dilithium peroxide (Immm), conduction electrons by r2SCAN + spin-orbit coupling => 600 K Seebeck coefficient when doped to 1e+18 carriers per cubic centimeter -704 μV K⁻¹, 600 K Seebeck coefficient when doped to 1e+19 carriers per cubic centimeter -506 μV K⁻¹, 600 K Seebeck coefficient when doped to 1e+20 carriers per cubic centimeter -311 μV K⁻¹, 600 K Seebeck coefficient when doped to 1e+21 carriers per cubic centimeter -134 μV K⁻¹